Calculated properties

MgPt2Al (No. 123) by mBEEF → cell volume (4 atoms) 58.22 Å³, volume per atom 14.56 Å³
IrCo5Pt2 (No. 38) by MACE-MPA-0 (machine-learned potential) → unit cell volume (Z = 2) 203.3 Å³, volume per atom 12.70 Å³
pyrochlore lanthanum zirconium oxide by DFT-PBEsol → unit cell volume 1236 Å³, number of formula units Z 8
Fe2Ir2Mn2AlGa (No. 115) by DFT-r2SCAN → volume of the conventional unit cell 108.0 Å³, number of formula units Z 1
Nb3Tc2 (No. 139) by r²SCAN+rVV10 → cell volume (Z = 2) 163.2 Å³
SrMg14ZnO16 (No. 139) by DFT-HSE06 → cell volume 631.0 Å³, number of atoms in the cell 64
RuCoNi2Al4 (No. 47) by DFT-PBEsol → unit-cell volume 96.12 Å³, number of formula units Z 1
Rb2PtI4 (No. 123) by DFT-HSE06 → volume of the conventional unit cell 333.2 Å³, number of atoms in the cell 7
hcp yttrium by PET-OMat-S (machine-learned potential) → unit cell volume 65.71 Å³, number of atoms in the cell 2
YPd2In (Fm-3m) by DFT-r2SCAN → unit cell volume 307.7 Å³, number of formula units Z 4
double perovskite Ca2InTaO6 by r²SCAN+rVV10 → cell volume V 247.6 Å³, number of formula units Z 2
TaFe4Pt (No. 216) by DFT-r2SCAN → cell volume V (24 atoms) 312.2 Å³
CuAl2AsS2 (No. 119) by r²SCAN+D3(BJ)+SOC → volume of the conventional unit cell (Z = 2) 234.0 Å³
TlSrF5 (No. 15) by DFT-r2SCAN → unit cell volume (Z = 4) 375.5 Å³, volume per atom 13.41 Å³
YSbCu2Te4 (No. 10) by AM05 → cell volume 220.9 Å³, number of atoms in the cell 8
Mn4Co8Ga3Si (No. 166) by DFT-r2SCAN → cell volume V (hexagonal axes, Z = 3) 541.0 Å³